Calculated properties

When YIrGa5 [P4/mmm] is calculated with r2SCAN, the compression modulus is 101 GPa.
When orthorhombic TlMo2O2Cl7 [Pmmn] is calculated with r2SCAN+U+rVV10, the compression modulus is 16 GPa.
We ran r2SCAN on tetragonal CuAg3Zn12 [P4/mmm] and found that its compression modulus is 102 GPa.
We ran r2SCAN+rVV10 on orthorhombic Sr4Pt [Cmce] and found that its compression modulus is 17 GPa.